Calculated properties

ScMg2Ag (space group F-43m) by r2SCAN => cell volume (Z = 4) 321.0 Å³
Pd7Al3 (space group C2/m) by PBEsol => conventional cell volume (Z = 2) 284.0 Å³, volume per atom 14.20 Å³
Au2CoSnS4 (space group I-42m) by r2SCAN => volume of the unit cell 343.5 Å³, number of formula units Z 2
LaBi3O6 (space group P1) by r2SCAN+rVV10 => unit cell volume 523.2 Å³, number of atoms in the cell 30
Ba2HgO2Br2 (space group C2/m) by r2SCAN => unit-cell volume 372.5 Å³, number of atoms in the cell 14, volume per atom 26.61 Å³
PtPd3 (space group I4/mmm) by EAM (force field) => volume of the conventional unit cell (8 atoms) 116.9 Å³
cubic BAs (space group F-43m) by LDA => unit-cell volume 105.9 Å³, number of atoms in the cell 8
InZrCl4F (space group C2/m) by r2SCAN+rVV10 => unit cell volume (Z = 2) 350.6 Å³
BaCaSn2O6 (space group P4/mmm) by PBEsol => cell volume V (10 atoms) 134.6 Å³
HfTi3O8 (space group Cm) by PBEsol => volume of the conventional unit cell 287.5 Å³, number of atoms in the cell 24
zero-dimensional perovskite tetracesium lead hexabromide (space group R-3c) by HSE06 => cell volume V (hexagonal axes, Z = 6) 2956 Å³
strontium orthostannate (Sr2SnO4) (space group P2_1/m) by MACE-MPA-0 (machine-learned potential) => volume of the conventional unit cell (Z = 2) 259.5 Å³
Cd3Zn2Se3Te2 (space group Cm) by r2SCAN => volume of the conventional unit cell (20 atoms) 572.2 Å³
Sr2ZrNbO6 (space group P4/mmm) by PET-OMat-S (machine-learned potential) => unit cell volume (Z = 1) 141.2 Å³
LiPd2Cu9 (space group P-3m1) by r2SCAN+rVV10 => volume of the conventional unit cell (Z = 1) 144.2 Å³
La4AsSe3 (space group R-3m) by PBEsol => unit cell volume (hexagonal axes, 24 atoms) 662.1 Å³, volume per atom 27.59 Å³
Cd2As3I (space group C2/c) by r2SCAN+rVV10 => unit cell volume (24 atoms) 638.6 Å³
Sn2CGe (space group I-42d) by r2SCAN => unit cell volume 345.3 Å³, number of atoms in the cell 16
Ca2PbSnF8 (space group P4mm) by PBE+D3(BJ) => unit cell volume 184.9 Å³, number of formula units Z 1, volume per atom 15.41 Å³
D0c Pt3Al by optPBE-vdW => volume of the unit cell (16 atoms) 245.1 Å³
Zr2PdS6 (space group P-1) by r2SCAN+D3(BJ) => unit cell volume (9 atoms) 184.7 Å³
WNbPt2 (space group C2/m) by PET-OMat-S (machine-learned potential) => volume of the conventional unit cell 128.0 Å³, number of atoms in the cell 8, volume per atom 16.00 Å³
ScNbSn4 (space group F222) by revPBE => unit cell volume (24 atoms) 551.3 Å³
Hf6NiBi2 (space group P-62m) by r2SCAN => unit cell volume 191.9 Å³, number of atoms in the cell 9